Calculations on RbKAuSb (P2₁/m) with DFT (PBEsol) (remark: doubtful) yield a static k value of 13.